| Crystal | Symmetry | System | Functional | Lattice thermal conductivity within one 100 nm grain (a) [W/(m K)] | Lattice thermal conductivity within one 100 nm grain (b) [W/(m K)] | Lattice thermal conductivity within one 100 nm grain (c) [W/(m K)] |
|---|---|---|---|---|---|---|
| tetragonal CeVO$_4$ | I4$_1$/amd, No. 141 | 600 K | r²SCAN+U | 2.8 | 2.8 | 4.0 |
| LaY(AsO$_4$)$_2$ | I$\bar{4}$, No. 82 | 600 K | r2SCAN meta-GGA | 3.0 | 3.0 | 2.1 |
| Er6CoBr10 | P-1 | at 600 K | r²SCAN+rVV10 | 0.52 | 0.42 | 0.40 |
| Ba$_2$InGaO$_5$ | Imma, No. 74 | 300 K | r2SCAN meta-GGA | 2.2 | 1.1 | 1.5 |
| Ca3N2 | R-3c | at 300 K | r2SCAN meta-GGA | 4.7 | 4.7 | 5.7 |
| YTiSbO$_6$ | P$\bar{3}$1c, No. 163 | 600 K | r2SCAN meta-GGA | 3.4 | 3.4 | 2.8 |
| Ca$_2$TaWO$_6$ | P2$_1$/c, No. 14 | 600 K | r²SCAN+U | 2.8 | 2.7 | 2.6 |
| TiOBr | Pmmn, No. 59 | 600 K | r²SCAN+U+rVV10 | 3.9 | 6.0 | 0.41 |
| BaMg$_3$TiN$_4$ | Cm, No. 8 | 600 K | r2SCAN meta-GGA | 2.7 | 4.7 | 2.6 |
| Li3PS4 | Pmn21 | at 300 K | r2SCAN meta-GGA | 2.9 | 2.2 | 3.6 |
| AgWSbO6 | P-31c | at 600 K | r2SCAN meta-GGA | 1.5 | 1.5 | 0.56 |
| Y$_2$Pd$_2$O$_5$ | P4$_2$/m, No. 84 | 600 K | r2SCAN meta-GGA | 2.5 | 2.5 | 3.6 |
| BiCoO(AsO$_4$) | P$\bar{1}$, No. 2 | 300 K | r²SCAN+U | 2.3 | 2.1 | 2.5 |
| ordered W$_{0.5}$Mo$_{0.5}$Se$_{1.5}$S$_{0.5}$ | P$\bar{6}$m2, No. 187 | 300 K | r²SCAN+rVV10 | 26 | 26 | 0.43 |
| Rb4ZnSb2 | R-3m | at 300 K | r²SCAN+rVV10 | 0.67 | 0.67 | 0.52 |
| Y$_2$VO$_4$(PO$_4$) | I$\bar{4}$m2, No. 119 | 300 K | r2SCAN meta-GGA | 5.4 | 5.4 | 7.8 |